DFT results

[vdW-DF-cx] zircon-type hafnium silicate: volume of the unit cell = 259.6 Å³, number of formula units Z = 4
[r²SCAN] Ag3InHfO5 (P4mm, no. 99): volume of the unit cell (10 atoms) = 144.9 Å³